Calculated properties

cerium iron bromide (Ce$_7$FeBr$_{12}$) [R$\bar{3}$] | r2SCAN+rVV10 | formation energy relative to the convex hull: 16 meV/atom | cohesive energy (E$_{coh}$): 4.42 eV per atom | crystal density: 4.91 g/cc